crystal  symmetry  theory  remark  result
low cristobalite (silicon(IV) oxide)  -  SevenNet-0 (machine-learned potential)  -  unit cell volume (Z = 4) 184.4 Å³
TaMnNi2  I4/mmm  MS-B86bl  -  unit cell volume (8 atoms) 99.76 Å³; volume per atom 12.47 Å³
hexagonal molybdenum monophosphide  P6$_{3}$/mmc  r2SCAN meta-GGA  -  unit cell volume 115.5 Å³; number of atoms in the cell 8
trigonal HgAs$_{2}$O$_{6}$  P$\bar{3}$1m  r2SCAN meta-GGA  -  unit cell volume (Z = 1) 103.7 Å³
monoclinic fergusonite lutetium orthoniobate  -  optPBE-vdW  -  unit cell volume (24 atoms) 293.8 Å³
orthorhombic CrNiAs  Pmm2  DFT (PBEsol)  -  unit cell volume 77.62 Å³; number of formula units Z 2
BaCu2O2  I41/amd  rigid-ion Morse (force field)  doubtful: it relaxed to a cell whose proportions differ from the given one's by over 8%  unit cell volume (20 atoms) 320.9 Å³
monoclinic Ga$_{3}$AlSeTe$_{5}$  Cm  r2SCAN meta-GGA  -  unit cell volume 628.5 Å³; number of formula units Z 2